Computed values

Au2CuSbS4 (I-42m) | PET-OMAD-S (machine-learned potential) (remark: without LO-TO splitting) | top zone-centre optical mode: 287 cm⁻¹